First-principles data

orthorhombic Ca3PN in Pnma, no. 62 by DFT-r2SCAN => electron effective mass 0.58 m_e
tetragonal cadmium aluminum selenide (CdAl2Se4) in I-4, no. 82, using the CdAl2S4 cell parameters by GLLB-SC => electron effective mass 0.28 m_e
rhombohedral CdInPSe in R3m, no. 160 by r²SCAN+rVV10 => electron effective mass 0.09 m_e
triclinic PbHg2MgTe3S in P1, no. 1 by DFT-r2SCAN => electron effective mass 0.85 m_e
tetragonal Ag2ScAlTe4 in I-4, no. 82 by r²SCAN+rVV10 => electron effective mass 0.88 m_e
cubic NaBaAlH6 in F-43m, no. 216 by DFT-PBEsol => electron effective mass 0.41 m_e
tetragonal CsKNa2Se2 in P4mm, no. 99 by DFT-r2SCAN => electron effective mass 0.28 m_e
orthorhombic dicalcium stannate (Ca2SnO4) in Pbam, no. 55, +3% biaxial strain parallel to (010), zero out-of-plane strain by PBEsol+D3(BJ) => electron effective mass 0.35 m_e